Simulation summary

According to PET-OMAD-S (machine-learned potential), CdZnK2STe2 (Cm) has an average volume per atom of 30.8 A^3/atom.
At the r2SCAN0 level, Ba4HfO6 (R-3c) shows an average volume per atom of 18.1 A^3/atom.